DFT results

crystal, space group, method, G [GPa], elastic modulus (E) [GPa]
Sr2Bi2CuTi3O12, C2, r2SCAN, 40, 108